DFT results

With r2SCAN+rVV10, we obtain for KBrCl6 (C2/m) a hull distance of 45 meV per atom, a cohesive energy per atom of 1.97 eV atom⁻¹ and a mass per unit volume of 2.31 g/cc.
Calculations on SrGaIrO5 (C2/c) with r2SCAN yield a hull distance of 27 meV per atom, a cohesive energy per atom of 5.10 eV atom⁻¹, a mass per unit volume of 6.85 g/cc and a spin-orbit-corrected formation energy per atom of -1.870 eV atom⁻¹.
With r2SCAN, we obtain for K2PtCl4F2 (I4/mmm) a hull distance of 35 meV per atom, a cohesive energy per atom of 3.33 eV atom⁻¹, a mass per unit volume of 3.59 g/cc and a spin-orbit-corrected formation energy per atom of -1.743 eV atom⁻¹.
Calculations on YCu2ScTe4 (P2/m) with r2SCAN+rVV10 yield a hull distance of 29 meV per atom, a cohesive energy per atom of 4.33 eV atom⁻¹, a mass per unit volume of 5.98 g/cc and a spin-orbit-corrected formation energy per atom of -0.963 eV atom⁻¹.
With r2SCAN+rVV10, we obtain for BaAuS6 (P-1) a hull distance of 97 meV per atom, a cohesive energy per atom of 3.65 eV atom⁻¹, a mass per unit volume of 4.50 g/cc and a spin-orbit-corrected formation energy per atom of -0.589 eV atom⁻¹.
Calculations on Cs6HI2Cl3 (C2/m) with r2SCAN+rVV10 yield a hull distance of 67 meV per atom, a cohesive energy per atom of 2.91 eV atom⁻¹, a mass per unit volume of 3.53 g/cc and a spin-orbit-corrected formation energy per atom of -1.750 eV atom⁻¹.
With r2SCAN+rVV10, we obtain for K2LiInP2 (Ibam) a hull distance of 19 meV per atom, a cohesive energy per atom of 2.85 eV atom⁻¹ and a mass per unit volume of 2.93 g/cc.
Calculations on CrSn(PO4)2 (P21/m) with r2SCAN+U yield a hull distance of 95 meV per atom, a mass per unit volume of 4.04 g/cc and a spin-orbit-corrected formation energy per atom of -2.254 eV atom⁻¹.
Calculations on K3AgCr2O8 (P-3m1) with r2SCAN yield a hull distance of 0.0 meV per atom, a cohesive energy per atom of 4.42 eV atom⁻¹ and a mass per unit volume of 3.44 g/cc.
With r2SCAN+U, we obtain for TlMn2SnO6 (P1) a hull distance of 95 meV per atom, a mass per unit volume of 7.26 g/cc and a spin-orbit-corrected formation energy per atom of -1.675 eV atom⁻¹.
With r2SCAN, we obtain for BaB2O3(OH)2 (P2/c) a hull distance of 0.0 meV per atom, a cohesive energy per atom of 5.71 eV atom⁻¹ and a mass per unit volume of 4.05 g/cc. When BaB2O3(OH)2 (phase not stated) is measured, the density is 3.3 g/cm³ (298 K).
With r2SCAN, we obtain for BaOs2O6 (P-31m) a hull distance of 36 meV per atom, a cohesive energy per atom of 5.59 eV atom⁻¹, a mass per unit volume of 7.43 g/cc and a spin-orbit-corrected formation energy per atom of -1.674 eV atom⁻¹.